Calculated properties

ScV2MoC3H [R3m] | isotropic Eliashberg theory in r2SCAN | superconducting temperature by isotropic Eliashberg theory 18.6 K